First-principles data

We ran r2SCAN+rVV10 on Li2PbThSe4 (P2/m) and found that its n(Pb 6s) per atom summed over filled states is 2.0, its normalized first moment of the occupied Pb 6s projected density of states about the VBM is -6.83 eV, its n(Pb 6p) per atom summed over filled states is 1.6, its n(Th 6d) per atom summed over filled states is 2.3, its n(Th 5f) per atom summed over filled states is 0.6 and its normalized first moment of the occupied Th 5f projected density of states about the VBM is -1.67 eV.